Calculated properties

formula	space group	functional	d_min(H–first shell) [Å]	longest H bond length in the first coordination shell [Å]
H3PO4	Cm, no. 8	HSE06+D3	0.972	0.988